compound	system	functional	remark	migration energy for three-dimensional diffusion [eV]
3C-SiC	Na_i diffusion, +1 charge state	DFT (r2SCAN)	this method missed its lab check	1.96